Q: What does r²SCAN+rVV10 give for PdAl2Br8 (space group C2/m)?
A: The net magnetic moment is 0.00 μB per atom.

Q: What does DFT-r2SCAN give for HfPSe (space group P4/nmm)?
A: The net magnetic moment is 0.00 μB per atom.

Q: What does HSE06+D3(BJ) give for Sn₂VS₄Se₂ (space group Cm) (ferromagnetically ordered)?
A: The net magnetic moment is 0.11 μB per atom.

Q: What does r²SCAN+rVV10 give for TaHfSe₄ (space group P3m1)?
A: The net magnetic moment is 0.00 μB per atom.

Q: What does r²SCAN+rVV10 give for ScCu₂YTe₄ (space group P3m1)?
A: The net magnetic moment is 0.00 μB per atom.

Q: What does r²SCAN+U give for ZnTiSnP₃O₁₂ (space group R3c)?
A: The net magnetic moment is 0.06 μB per atom.

Q: What does DFT-r2SCAN give for ordered In₀.₂₅Al₀.₇₅N (space group P-43m)?
A: The net magnetic moment is 0.00 μB per atom.

Q: What does DFT-r2SCAN give for Pd₁₄VSc (space group P4/mmm)?
A: The net magnetic moment is 0.08 μB per atom.

Task: estimate the DFT-r2SCAN result for Nb12CrGa5C6 (space group Cm).
Answer: net magnetic moment 0.00 μB per atom

Q: What does DFT-r2SCAN give for HfZr2O3 (space group P-62c)?
A: The net magnetic moment is 0.00 μB per atom.

Q: What does MS-PBEl give for ordered Ta₀.₅Nb₂.₅Fe (space group I4/mmm)?
A: The net magnetic moment is 0.18 μB per atom.

Q: What does DFT-r2SCAN give for PuAc₂K₃O₆ (space group C2/m)?
A: The net magnetic moment is 0.00 μB per atom.